DFT results

ThMnSiN [P4/nmm]
functional: r²SCAN+rVV10
volume: 17.7 Å³/atom

CdPdF<sub>4</sub> [I4/mcm]
functional: HSE06
calculated band gap: 3.37 eV

B2 ScRu [Pm-3m]
functional: PBEsol
bulk modulus: 156 GPa

BaMg<sub>4</sub>B<sub>5</sub> [P4/mmm]
functional: r²SCAN, from the optical spectrum
plasma energy of the free electrons: 4.35 eV

Cu<sub>3</sub>OI [Pm-3m]
functional: MACE-MPA-0 (machine-learned potential)
elastic constant C11: 69.52 GPa
elastic constant C12: 71.51 GPa
elastic constant C44: 7.89 GPa

Li<sub>5</sub>Hg<sub>3</sub> [R-3m]
functional: r2SCAN
width of the hyperbolic range of photon energy: 0.00 eV
chroma C*: 0.00
lightness L*: 91
redness a*: 0.00
yellowness b*: 0.00
least plasma energy over polarisations: 5.13 eV

Cs<sub>2</sub>ZnO<sub>2</sub> [I4/mmm]
functional: r²SCAN+rVV10
calculated band gap: 2.51 eV

CeYb<sub>4</sub>O<sub>5</sub> [I4/m]
functional: HSE06
calculated band gap: 0.00 eV

LiHfS<sub>2</sub> [R3m]
functional: PBEsol
net magnetic moment: 0.00 μB/atom

strontium ferrate(VI) (SrFeO<sub>4</sub>) [I4<sub>1</sub>/a], double counting: following, kelvin: 600
functional: PBEsol+DMFT at 600 K, paramagnetic
gap of the paramagnet by DMFT: 0.6 eV
paramagnet's largest lasting local moment along one axis by DMFT: 1.6 μB
largest instantaneous local moment along one axis by DMFT: 2.22 μB

CaNi<sub>2</sub>Si [P6<sub>3</sub>/mmc]
functional: r2SCAN
phonon-limited resistivity at 300 K along the best direction in r2SCAN: 8.48 μΩ cm

Ti2ON [R-3m]
functional: linear response in PBEsol
electron-phonon coupling λ: 0.53

ordered Mg<sub>0.75</sub>Zn<sub>0.25</sub>O [P4/mmm], ε<sub>biax</sub> = -0.8% in the (001) plane
functional: PBEsol
elastic constant C33: 274.9 GPa
elastic constant C44: 125.4 GPa
energy relative to the unstrained cell: 1.373 meV/atom
mean in-plane stress, positive in tension: -2.569 GPa
Poisson's ratio (Hill average): 0.232
longitudinal speed of sound in a polycrystal: 8.481 km/s

CdRh2O4 [Fd-3m]
functional: r2SCAN
formation energy: -1.05 eV/atom

Ga<sub>4</sub>P<sub>4</sub>Se<sub>3</sub>S<sub>13</sub> [P1]
functional: r²SCAN+rVV10
volume: 23.9 Å³/atom

GdLuNi<sub>4</sub> [F-43m]
functional: r2SCAN
calculated band gap: 0.00 eV